First-principles data

formula, space group, theory, imaginary part of the interband dielectric function at 0.5 eV, imaginary part of the interband dielectric function at 0.75 eV, imaginary part of the interband dielectric function at 1 eV, imaginary part of the interband dielectric function at 1.25 eV, imaginary part of the interband dielectric function at 1.5 eV, imaginary part of the interband dielectric function at 2 eV
TaVW, #74, r²SCAN, 19, 15, 26, 32, 34, 37
Au2BiTe, #166, r2SCAN+rVV10, 112, 91, 48, 30, 26, 19